Simulation summary

crystal	space group	system	observed	theory	remark	result
BaCa2MgPd	P4/mmm	-	-	r²SCAN	-	imaginary part of the dielectric constant due to interband transitions at 3 eV 4.7; imaginary part of the dielectric constant due to interband transitions at 5 eV 3.1
In3Sb	Pmmm	-	-	r²SCAN+rVV10	-	In 5s orbital occupancy per atom 1.4; In 5s-band center vs. EF (occupied states) -4.42 eV; In 5p orbital occupancy per atom 1.6; In 5p-band center vs. EF (occupied states) -3.91 eV; Sb 5s orbital occupancy per atom 1.7; Sb 5s-band center vs. EF (occupied states) -8.76 eV
anatase-type ZrO2	I41/amd	-	ZrO2 (P21/c): cohesive energy = 7.59 eV per atom (atomization enthalpy at 298 K, from measured heats, thermochemical cycle); ZrO2 (phase not stated): density = 6.1 g/cm³ (ceramic, approximate value)	r²SCAN	-	calculated density 4.75 g/cm³; decomposition energy (negative if stable) 48 meV per atom; cohesive energy 7.48 eV per atom
LiSc(IO3)4	P-1	-	-	r²SCAN+rVV10	-	conduction-band effective mass at 10° from the c axis 0.83 mₑ; me* at 7° from the (010) plane normal 1.2 mₑ; electron eff. mass (7° off the (100) normal) 1.8 mₑ
C₁₂H₁₇ClN₂OS	P1̄, No. 2	-	-	r²SCAN+rVV10	-	volume 9.2 Å³ per atom
Nb₂Mn₃Ru	P6₃/mmc, No. 194	-	-	r²SCAN	-	elastic constant C11 261 GPa; elastic constant C12 105 GPa; elastic constant C13 97.0 GPa; elastic constant C33 305 GPa; elastic constant C44 97.5 GPa
HfTiO₄	P1, No. 1	-	-	r²SCAN	-	⟨V_Bader⟩(Hf) 9.9 Å^3; ⟨V_Bader⟩(Ti) 7.0 Å^3; ⟨V_Bader⟩(O) 12.6 Å^3
Zr₅Ti₇O₂₄	Pc, No. 7	-	-	r²SCAN	-	Zr 4d orbital occupancy per atom 1.7; zirconium 4d band centre (filled states only, valence band top at zero) -3.12 eV; Ti 3d orbital occupancy per atom 1.9; titanium 3d band centre (filled states only, valence band top at zero) -3.00 eV; O 2p orbital occupancy per atom 4.9; oxygen 2p band centre (filled states only, valence band top at zero) -2.17 eV
Zr₂Pd₉Sb	P4/mmm, No. 123	-	-	r²SCAN	-	imaginary part of the dielectric constant due to interband transitions at 3 eV 16; imaginary part of the dielectric constant due to interband transitions at 5 eV 8.3
La₄RuN	C2/m, No. 12	-	-	r²SCAN+rVV10	-	La 5d partial density of states at the Fermi level per eV per La atom 0.68; La 4f partial density of states at the Fermi level per eV per La atom 0.073; Ru 4d partial density of states at the Fermi level per eV per Ru atom 0.24; N 2p partial density of states at the Fermi level per eV per N atom 0.10
CaAgZnSi₂	I4̄m2, No. 119	under biaxial strain of +1.5% in the (001) plane	-	HSE	-	near-Fermi-level density of states (DOS, window half-width ≈ 0.2 eV) 0.158 states/eV per atom; elastic strain energy 4.009 meV per atom; mean in-plane stress σ∥ (positive = tensile) 2.139 GPa
thiospinel MgCr₂S₄	-	-	-	r²SCAN	-	slope of Eg versus pressure -5.3 meV/GPa; calculated change in band gap per unit volumetric strain 0.47 eV; calculated logarithmic volume derivative of the minimum direct bandgap 1.05 eV; log-log slope of magnetic moment versus volume 0.37; modulus of hydrostatic compression 88.5 GPa
pyrite-type MgTe₂	-	temp. 600 K	-	r²SCAN+rVV10	-	ω at 50% κph accumulation 52 1/cm; ω at 90% κph accumulation 84 1/cm
HgZn₄S₂Se₃	R3m, No. 160	-	-	HSE	without LO-TO splitting	highest phonon wavenumber at q = 0 (without LO–TO splitting) 327 1/cm
Ag₂MnF₆	P3̄, No. 147	-	-	r²SCAN+U	-	saturation magnetization 0.30 T
TlSbTe₂(0001) covered by MgTe(101̄0)	-	-	-	r²SCAN+rVV10 with HSE06 band edges	-	hole barrier from MgTe into TlSbTe₂ -1.19 eV; electron barrier from TlSbTe₂ into MgTe 1.81 eV
Sc₃CoCu₂Al₃	P6̄2m, No. 189	-	-	GGA-PBEsol	-	near-Fermi-level density of states (DOS, window half-width ≈ 0.2 eV) 0.912 states/eV per atom
Cu2TiS3	C2/m	electrons	-	r²SCAN + spin-orbit coupling	The undoped crystal's own electrons and holes change the coefficient by 10 μV/K or more up to 10¹⁹ per cm³ at 600 K and up to 10²⁰ at 900 K, and the second set's often at heavier doping and lower temperature too. Those values, of which some even have their sign reversed, hang on the gap, and on giving electrons and holes the same relaxation time. r2SCAN usually makes a gap too narrow	thermopower S with 1e+20 carriers/cm³ at 900 K -208 μV K⁻¹; thermopower S with 1e+21 carriers/cm³ at 900 K -97 μV K⁻¹
LaRh₂Sn	R3̄m, No. 166	-	-	r²SCAN	-	volume 21.6 Å³ per atom
YCuOSe	P4/nmm, No. 129	V_Y defect, Δμ at the growth limit of lowest defect ΔHf	-	r²SCAN with HSE06 band edges	further charges may be stable	formation energy with the Fermi level at midgap 1.55 eV
CoSn2V3(PO4)6	P1	-	-	r²SCAN+U	-	⟨V_Bader⟩(Co) 9.3 Å^3; ⟨V_Bader⟩(Sn) 23.3 Å^3; ⟨V_Bader⟩(V) 6.9 Å^3; ⟨V_Bader⟩(P) 2.8 Å^3; ⟨V_Bader⟩(O) 15.1 Å^3
Sr₂GeO₄	Pna2₁, No. 33	Geᵢ defect	-	r²SCAN with HSE06 band edges	further charges may be stable	zero-phonon transition energy for hole capture by the q = 0 defect 3.04 eV; relaxation energy E_rel (hole capture, initial charge 0) 1.35 eV; mean phonon energy of the q → q + 1 hole-capture transition with q = 0 47 meV; Huang–Rhys factor (lower bound) for hole capture in the 0 charge state 28.9; classical activation barrier to radiationless hole capture at a centre of charge 0 0.52 eV; photoluminescence peak energy for radiative recombination of a valence-band hole with the defect in charge state 0 1.68 eV
FeCo₃	Pm3̄m, No. 221	-	-	r²SCAN + spin-orbit coupling	-	spin contribution to the magnetization 2.16 T
Y2Pt5Cu5	Pmmm	neutral Pt vacancy (next to 4 Cu, 5 Pt and 3 Y), 24-atom cell, from the pure elements	-	GGA-PBEsol	-	formation enthalpy 1.65 eV
BaSrAu₃	Cmcm, No. 63	-	-	r²SCAN	-	imaginary part of the dielectric constant due to interband transitions at 3 eV 6.4; imaginary part of the dielectric constant due to interband transitions at 5 eV 5.0
CsLa₂AgS₄	Cmcm, No. 63	-	-	r²SCAN+rVV10	-	⟨V_Bader⟩(Cs) 35.3 Å^3; ⟨V_Bader⟩(Ag) 20.3 Å^3; ⟨V_Bader⟩(La) 21.6 Å^3; ⟨V_Bader⟩(S) 31.5 Å^3
zinc-blende CdS	F-43m	+0.5% biaxial strain in the (110) plane	unstrained CdS (sphalerite, F-43m): band gap = 2.42 eV (298 K)	DD-PBE0	-	calculated minimum direct band gap 2.062 eV
ZnZr₃O	Pm3̄m, No. 221	-	-	PBEsol+U	-	near-Fermi-level density of states (DOS, window half-width ≈ 0.4 eV) 0.906 states/eV per atom; highest Γ-point phonon frequency of the simulation cell 535.8 1/cm
C₅H₉CdClN₂S₃	P1̄, No. 2	(001)-oriented surface, H (out of CH₂) termination above H (out of CH), C (out of CH), CH (out of CH₂) and 2 H, from the bulk band edges	-	r²SCAN+rVV10	-	surface electron affinity 0.95 eV
K₃Ca(CO₃)(PO₄)	P2₁/m, No. 11	-	-	r²SCAN	-	calculated electronic band gap 5.06 eV
Nb3Ir	Pm-3n	-	-	r²SCAN	-	average Bader charge of Nb 0.76 e; average Bader charge of Ir -2.27 e
Co₄NiPt	Pmmm, No. 47	-	-	r²SCAN	-	ΔHf 0.00 eV per atom